Simulation summary

r2SCAN meta-GGA run on trigonal CaMgPd2Ge2 (space group P-3m1) finished: R at λ = 450 nm = 30 %, R at λ = 550 nm = 65 %, R at λ = 633 nm = 72 %, R at λ = 650 nm = 72 %